First-principles data

CoNbTi₄ (P4/mmm, tetragonal) by HSEsol -> unit cell volume (6 atoms) 94.19 Å³
CrWN2 (P63/mmc) by PBEsol (remark: doubtful) -> cell volume V (Z = 2) 72.72 Å³
SnTiS₃Se (Pm, monoclinic) by HSE06+D3(BJ) -> volume of the unit cell 125.1 Å³, number of atoms in the cell 6
TbCl₂F (C2/c, monoclinic) by r2SCAN -> unit cell volume 331.5 Å³, number of atoms in the cell 16
C54-titanium disilicide by PBEsol -> cell volume V (Z = 8) 330.7 Å³
ScCu₂N₂I (I4̄m2, tetragonal) by BLYP -> unit cell volume 186.9 Å³, number of formula units Z 2
Sr12Pb4Po3Te13 (R3m) by r²SCAN+rVV10 -> conventional cell volume (hexagonal axes) 3550 Å³, number of atoms in the cell 96
rhodium monoboride (RhB) (Immm, orthorhombic) by r2SCAN -> unit cell volume (8 atoms) 85.59 Å³
HfSiO4 (Pmc21) by MACE-MPA-0 (machine-learned potential) -> unit cell volume (Z = 2) 208.7 Å³
CrNb₃₆Si₂₃ (Pmm2, orthorhombic) by PBEsol -> volume of the conventional unit cell (60 atoms) 936.6 Å³
Th₂NBiO (I4̄m2, tetragonal) by PBEsol -> conventional cell volume (Z = 2) 210.8 Å³, volume per atom 21.08 Å³
Mn5B2Ge (I4/mcm) by r2SCAN -> unit cell volume (Z = 4) 343.4 Å³
HfCu₃Cs₂F₁₂ (R3̄m, rhombohedral) by r2SCAN -> conventional cell volume (hexagonal axes) 904.5 Å³, number of formula units Z 3
AlPd₂Hf (P6₃/mmc, hexagonal) by GAM -> conventional cell volume 138.4 Å³, number of atoms in the cell 8, volume per atom 17.31 Å³
Mn₂Pb₂Si₂O₉ (Pca2₁, orthorhombic) by r²SCAN+U -> volume of the unit cell (Z = 4) 781.2 Å³, volume per atom 13.02 Å³
RuCr₂O₆ (P4₂/mnm, tetragonal) by r²SCAN+U -> cell volume 179.3 Å³, number of formula units Z 2
CuTcF₆ (R3̄, rhombohedral) by r2SCAN -> conventional cell volume (hexagonal axes, 24 atoms) 291.2 Å³, volume per atom 12.13 Å³
Sn₆C₅Ge (P3m1, trigonal) by r²SCAN+rVV10 -> cell volume V (12 atoms) 211.7 Å³
Mg3InAlO6 (R3m) by PBEsol -> unit cell volume (hexagonal axes) 378.8 Å³, number of formula units Z 3
TaZr₃C₄ (Pm3̄m, cubic) by PBEsol -> volume of the unit cell (8 atoms) 97.73 Å³, volume per atom 12.22 Å³
Cd₂Mg₄Te₃S₃ (P1, triclinic) by r²SCAN+D3(BJ)-ATM -> volume of the unit cell (Z = 1) 337.1 Å³
Y4AsP2Te (Cmmm) by r²SCAN+SOC -> unit cell volume 398.1 Å³, number of atoms in the cell 16, volume per atom 24.88 Å³
TaBeBC (P-3m1) by PBE -> unit cell volume 70.56 Å³, number of formula units Z 2, volume per atom 8.820 Å³
CsSrBr2Cl (P4/mbm) by r²SCAN+rVV10 -> volume of the conventional unit cell 388.3 Å³, number of formula units Z 2